{"compound": "PdBaF4", "space_group": "I4/mcm, #140", "method": "r²SCAN", "B/G": 4.46, "longitudinal elastic wave velocity (vl) [km/s]": 3.96, "transverse speed of sound [km/s]": 1.64, "average sound velocity [km/s]": 1.86, "Debye temperature (ΘD) [K]": 214, "κL,min [W/m-K]": 0.60}
{"compound": "3R-Ta2CS2", "method": "r²SCAN+rVV10", "colour parameter L*": 59, "CIELAB red-green coordinate a*": -3, "CIELAB b*": -9, "chroma in the CIE L*a*b* colour space": 9}
{"compound": "CrCu2K2Te4", "space_group": "C2/m, #12", "method": "r²SCAN+rVV10", "nearest-neighbour bond length d(Cu–Te) [angstrom]": 2.60, "nearest-neighbour bond length d(Cr–Te) [angstrom]": 2.77, "nearest-neighbour bond length d(K–Te) [angstrom]": 3.47}
{"compound": "D03 Mg3La", "method": "r²SCAN", "remark": "metallic, and in good metals electrons carry most of the heat", "Wiedemann–Franz estimate of κe at T = 300 K [W/m-K]": 37, "B/G": 1.33, "longitudinal elastic wave velocity (vl) [km/s]": 4.81, "transverse speed of sound [km/s]": 2.95, "average sound velocity [km/s]": 3.26, "Debye temperature (ΘD) [K]": 326, "κL,min [W/m-K]": 0.67}
{"compound": "NiCo2P", "space_group": "I-4, #82", "method": "r²SCAN", "Co 3d orbital occupancy per atom": 7.8, "normalized first moment of the occupied Co 3d projected density of states about EF [eV]": -2.58, "Ni 3d orbital occupancy per atom": 8.9, "normalized first moment of the occupied Ni 3d projected density of states about EF [eV]": -2.32, "P 3p orbital occupancy per atom": 3.8, "normalized first moment of the occupied P 3p projected density of states about EF [eV]": -6.14}
{"compound": "Sn2ZnO5", "space_group": "Cmcm, #63", "system": "Sn-119 Mossbauer data", "method": "r²SCAN", "chemical isomer shift of tin relative to SnO2 or CaSnO3 [mm/s]": 0.14, "quadrupole splitting (QS) at the Sn site [mm/s]": 0.34, "EFG Vzz (Sn) [×10²¹ V/m²]": -4.10, "quadrupole asymmetry parameter for tin": 0.19}
{"compound": "ordered MgHf0.75Zr0.25RhGa", "space_group": "P-43m, #215", "method": "r²SCAN", "n at 193 nm": 1.336, "k at 193 nm": 2.281}
{"compound": "Ba2AgZn3", "space_group": "Fmmm", "method": "r²SCAN", "imaginary part of the interband dielectric function at 0.5 eV": 56, "imaginary part of the interband dielectric function at 0.75 eV": 47, "imaginary part of the interband dielectric function at 1 eV": 38, "imaginary part of the interband dielectric function at 1.25 eV": 26, "imaginary part of the interband dielectric function at 1.5 eV": 14, "imaginary part of the interband dielectric function at 2 eV": 8.8}
{"compound": "(101)-oriented IrO2 surface", "space_group": "P42/mnm, #136", "system": "7.7 Å thick", "method": "PBEsol", "surface formation energy [J/m^2]": 1.95}
{"compound": "AgCd2InS4", "space_group": "Cm", "method": "HSE06", "electronic dielectric constant": 5.52, "index of refraction (n)": 2.35, "birefringence": 0.019, "R (below Eg)": 0.162, "electronic polarisability [Å³ per formula unit]": 28.3}
{"compound": "C11H8AuCl2N", "space_group": "Cc, #9", "method": "r²SCAN+rVV10 shifted to the HSE06 gap", "long-wavelength refractive index": 1.99, "electronic dielectric constant": 3.98, "n at 589 nm": 2.09, "Δn (long-wavelength limit)": 0.541, "optical anisotropy Δn (589 nm)": 0.639, "Abbe number (νd)": 14}
{"compound": "Pd6MgAs2", "space_group": "C2/m, #12", "method": "r²SCAN", "As quadrupolar coupling constant CQ (absolute value) [MHz]": 41.4, "position of the highest-frequency peak in the arsenic NQR spectrum [MHz]": 23.3}
{"compound": "Bi3AsS3", "space_group": "P21/m, #11", "system": "free holes", "method": "r²SCAN + spin-orbit coupling", "remark": "The undoped crystal's own electrons and holes change the coefficient by 10 μV/K or more up to 10¹⁹ per cm³ at 300 K, up to 10²⁰ at 600 K and up to 10²⁰ at 900 K, and the second set's often at heavier doping and lower temperature too. Those values hang on the gap, and on giving electrons and holes the same relaxation time. r2SCAN usually makes a gap too narrow. HSE06 gives these bands a gap of 0.05 eV", "thermoelectric power at 600 K and a carrier density of 1e+18 cm⁻³ [μV K⁻¹]": 42, "thermoelectric power at 600 K and a carrier density of 1e+19 cm⁻³ [μV K⁻¹]": 97, "thermoelectric power at 600 K and a carrier density of 1e+20 cm⁻³ [μV K⁻¹]": 159, "thermoelectric power at 600 K and a carrier density of 1e+21 cm⁻³ [μV K⁻¹]": 69}
{"compound": "Re(10-11) grown on ZrSiO4(110)", "method": "r²SCAN+rVV10", "minimum distance across the interface d_min [angstrom]": 2.03, "interface dipole Δ [eV]": 0.556}
{"compound": "Mo2WSnO8", "space_group": "C2/m, #12", "method": "Boltzmann equation in the hybrid HSE06", "off-diagonal share of the lattice thermal conductivity at 300 K in an HSE06 BTE calculation [%]": 1.24, "max-to-min anisotropy ratio of the phonon thermal conductivity at 300 K from HSE06 BTE calculations": 1.71, "smallest principal value of the HSE06 BTE lattice thermal conductivity tensor at 300 K [W/m-K]": 15.91, "average phonon linewidth-to-frequency ratio at 300 K from the Boltzmann transport equation with HSE06 [%]": 0.58, "orientation-averaged phonon thermal conductivity at 300 K calculated with the HSE06 hybrid functional [W/m-K]": 23.4}
{"compound": "CuPd9V2", "space_group": "P4/mmm, #123", "method": "r²SCAN", "mean Bader effective charge QB of V [e]": 1.30, "mean Bader effective charge QB of Pd [e]": -0.32, "mean Bader effective charge QB of Cu [e]": 0.26}
{"compound": "AlNiFeTa", "space_group": "F-43m, #216", "method": "r²SCAN", "imaginary part of the interband dielectric function at 0.5 eV": 0.18, "imaginary part of the interband dielectric function at 0.75 eV": 13, "imaginary part of the interband dielectric function at 1 eV": 26, "imaginary part of the interband dielectric function at 1.25 eV": 27, "imaginary part of the interband dielectric function at 1.5 eV": 30, "imaginary part of the interband dielectric function at 2 eV": 25}
{"compound": "SnAu2S3", "space_group": "Cmc21, #36", "system": "n-type carriers", "method": "r²SCAN + spin-orbit coupling", "thermoelectric power at 900 K and a carrier density of 1e+18 cm⁻³ [μV K⁻¹]": -685, "thermoelectric power at 900 K and a carrier density of 1e+19 cm⁻³ [μV K⁻¹]": -489, "thermoelectric power at 900 K and a carrier density of 1e+20 cm⁻³ [μV K⁻¹]": -293, "thermoelectric power at 900 K and a carrier density of 1e+21 cm⁻³ [μV K⁻¹]": -112}
{"compound": "Mg4CdZnO6", "space_group": "Pm", "method": "r²SCAN", "remark": "doubtful", "directional harmonic mean hole mass ⟨1/mh*⟩⁻¹ [m₀]": 1.757}
{"compound": "NaFeTiTe3", "space_group": "P-1", "method": "r²SCAN shifted to the HSE06 gap", "n(589 nm) at 41° from the b axis": 3.51, "principal refractive index at 589 nm (axis inclined 31° to c)": 3.18, "refractive index at 589 nm in a direction 4° from the a axis": 3.96}
{"compound": "AlNiBa2N3", "space_group": "Pbca, #61", "method": "r²SCAN", "cell volume per atom [Å3/atom]": 18.3}
{"compound": "WP2(010) grown on InAs(100)", "method": "r²SCAN+rVV10", "remark": "this method failed a lab check: work of separation", "ideal work of separation (W_sep) [J/m^2]": 1.24}
{"compound": "(100)-oriented CaHOF surface", "space_group": "Pmn21, #31", "system": "7.0 Å thick", "method": "PBEsol", "conduction band minimum below the vacuum level [eV]": 1.66}
{"compound": "YPd3In2", "space_group": "P-3m1", "method": "r²SCAN", "N_4d(EF) of Y in states/(eV·Y atom)": 0.59, "N_4d(EF) of Pd in states/(eV·Pd atom)": 0.21, "N_5s(EF) of In in states/(eV·In atom)": 0.059, "N_5p(EF) of In in states/(eV·In atom)": 0.44}